Calculated properties

Task: estimate the PBEsol result for Mg2Cd3Se2S3 (Cm).
Answer: unit cell volume (20 atoms) 502.7 Å³

Task: estimate the r2SCAN+D3(BJ)-ATM result for C6H4BClF3AsO2 (No. 15).
Answer: unit cell volume (144 atoms) 1975 Å³

Task: estimate the PBEsol result for NiPt4Ag3 (No. 156).
Answer: unit cell volume (Z = 1) 120.5 Å³ and volume per atom 15.06 Å³

Task: estimate the r2SCAN+rVV10 result for NiAu4In (No. 123).
Answer: unit cell volume 100.3 Å³, number of formula units Z 1 and volume per atom 16.72 Å³

Q: What does r²SCAN give for AcTe2S (No. 63)?
A: The unit cell volume is 499.2 Å³ and the number of atoms in the cell is 16.

Q: What does r2SCAN+rVV10 give for EuInCl3 (No. 63)?
A: The unit cell volume (Z = 4) is 590.2 Å³.

Q: What does r2SCAN+rVV10 give for Cs2NaEuF6 (No. 225)?
A: The unit cell volume is 733.6 Å³ and the number of formula units Z is 4.

Task: estimate the GFN1-xTB (tight binding) result for Ag8Ga (No. 139).
Answer: unit cell volume 336.1 Å³ and number of atoms in the cell 18